hybrid DFT (HSE06) predicts that Ti3Mo (Cmcm) has a cell volume (16 atoms) of 263.2 Å³.
DFT (r2SCAN) predicts that Li2BiSb (Fm-3m) has a cell volume (16 atoms) of 356.2 Å³.